DFT results

In2TaNb2S6 [R32]; r²SCAN+rVV10; plasma energy ħω_p: 2.15 eV; rms band velocity at the Fermi level: 3.84 ×10⁵ m/s; figure of merit ρ0λ: 41.9 ×10⁻¹⁶ Ω m²; minimum unscreened plasma frequency: 0.62 eV; plasma frequency along the direction where it is highest: 2.59 eV; ρλ product along the best axis: 28.8 ×10⁻¹⁶ Ω m²
Cu2ZnSnSeS3 [P1]; r2SCAN meta-GGA; root-mean-square displacement of Cu along one axis at 298 K: 0.127 angstrom; root-mean-square displacement of Zn along one axis at 298 K: 0.111 angstrom; root-mean-square displacement of Sn along one axis at 298 K: 0.095 angstrom; root-mean-square displacement of Se along one axis at 298 K: 0.097 angstrom; root-mean-square displacement of S along one axis at 298 K: 0.098 angstrom